We ran r2SCAN+rVV10 on P63/mmc Ru(10-10) on Im-3 IrAs3(100) (remark: this method failed a lab check: work of separation) and found that its W<sub>sep</sub> is 3.58 J m⁻².
When the (103) surface of Ag2MgGeSe4 (space group I-4) is calculated with r2SCAN+rVV10 (remark: perhaps lowered by a distortion), the E<sub>surf</sub> is 0.58 J m⁻².
When Cu2HgIn2S5 (space group Cm) (at 300 K) is calculated with r2SCAN, the 50% thermal conductivity accumulation frequency at 100 nm grain size is 56 cm-1 and the 90% thermal conductivity accumulation frequency at 100 nm grain size is 104 cm-1.
We ran HSE06 on an aluminum-on-magnesium substitution in trigonal Mg<sub>3</sub>Bi<sub>2</sub> (site 2d at 1/3 2/3 0.37) and found that its E(+1/0) - E<sub>VBM</sub> is 0.24 eV and its E<sub>CBM</sub> - E(+1/0) is 0.00 eV.